DFT results

Within r2SCAN, Zn3Ga2Cr12S24 (I-4m2) (at 300 K) is found to have an ω at 50% κph accumulation of 57 cm-1 and an ω at 90% κph accumulation of 96 cm-1.
Within r2SCAN, Cu2Y2O5 (Pnma) (for T = 300 K) is found to have an ω at 50% κph accumulation of 48 cm-1 and an ω at 90% κph accumulation of 122 cm-1.
Within r2SCAN+rVV10, Sr3AlSb3 (Cmce) (at 600 K) is found to have an ω at 50% κph accumulation of 31 cm-1 and an ω at 90% κph accumulation of 79 cm-1.
4H-BaMnO3 (P63/mmc) (at 300 K) was studied in r2SCAN+U, where its ω at 50% κph accumulation equals 63 cm-1 and its ω at 90% κph accumulation equals 249 cm-1.
Within r2SCAN, Sn2Be2AsP3 (C2) (for T = 300 K) is found to have an ω at 50% κph accumulation of 55 cm-1 and an ω at 90% κph accumulation of 91 cm-1.
WNbCa2N5 (Cmc21) (for T = 600 K) was studied in r2SCAN, where its ω at 50% κph accumulation equals 75 cm-1 and its ω at 90% κph accumulation equals 240 cm-1.
Within r2SCAN+rVV10, ZrSeS (P3m1) (for T = 600 K) is found to have an ω at 50% κph accumulation of 48 cm-1 and an ω at 90% κph accumulation of 125 cm-1.
Within r2SCAN+rVV10, ordered BaSe0.5S0.5 (Pmmn) (for T = 600 K) is found to have an ω at 50% κph accumulation of 42 cm-1 and an ω at 90% κph accumulation of 87 cm-1.
Within r2SCAN+U, FePO4 (Cmcm) (at 300 K) is found to have an ω at 50% κph accumulation of 90 cm-1 and an ω at 90% κph accumulation of 231 cm-1.
CrY3S6 (Pnnm) (for T = 300 K) was studied in r2SCAN, where its ω at 50% κph accumulation equals 63 cm-1 and its ω at 90% κph accumulation equals 166 cm-1.
PdLa3O6 (R-3) (for T = 300 K) was studied in r2SCAN, where its ω at 50% κph accumulation equals 45 cm-1 and its ω at 90% κph accumulation equals 130 cm-1.
Al2BiS4 (P4/nnc) (for T = 300 K) was studied in r2SCAN, where its ω at 50% κph accumulation equals 34 cm-1 and its ω at 90% κph accumulation equals 221 cm-1.